In2S (Cmcm)
functional: PBEsol
unit cell volume: 286.8 Å³
number of formula units Z: 4
volume per atom: 23.90 Å³

tetragonal VBaO3 (I4/mcm)
functional: r2SCAN+U
unit cell volume (20 atoms): 248.6 Å³

monoclinic Hg2Pb3Se5 (C2/m)
functional: MACE-MPA-0 (machine-learned potential)
unit cell volume (Z = 2): 560.8 Å³

hexagonal CdTe
functional: r2SCAN+rVV10
unit cell volume (4 atoms): 138.6 Å³

triclinic SnGa3Ca4Ba4 (P1)
functional: PET-OMAD-S (machine-learned potential)
unit cell volume: 419.9 Å³
number of atoms in the cell: 12
volume per atom: 34.99 Å³

HfPdCu (P4/nmm)
functional: TPSS
unit cell volume: 95.28 Å³
number of formula units Z: 2

orthorhombic SnNi2La (Pnma)
functional: r2SCAN
unit cell volume (16 atoms): 314.2 Å³
volume per atom: 19.64 Å³

cubic In4FeAgO8 (F-43m)
functional: r2SCAN+U
unit cell volume (Z = 4): 749.8 Å³

trigonal Mo2W2SSe7 (P3m1)
functional: r2SCAN+rVV10
unit cell volume: 244.6 Å³
number of formula units Z: 1

tetragonal InIr2Sc (P4/mmm)
functional: rMS-RPBEl
unit cell volume: 66.14 Å³
number of formula units Z: 1

monoclinic AsSbSTe2 (Pm)
functional: MACE-MPA-0 (machine-learned potential)
unit cell volume: 311.1 Å³
number of atoms in the cell: 10

LaCu2P2 (I4/mmm)
functional: PET-OMat-S (machine-learned potential)
unit cell volume: 170.4 Å³
number of atoms in the cell: 10

monoclinic Os2SrRbO8 (C2/m)
functional: r2SCAN
unit cell volume (Z = 2): 448.3 Å³

tetragonal Zn4PtPd5 (P4/mmm)
functional: r2SCAN
unit cell volume (Z = 1): 141.4 Å³
volume per atom: 14.14 Å³

HP-Bi2O3
functional: HSE06
unit cell volume: 326.6 Å³
number of formula units Z: 4

monoclinic C6H6BrNO (P2_1/c)
functional: r2SCAN+rVV10
unit cell volume (Z = 4): 615.0 Å³
volume per atom: 10.25 Å³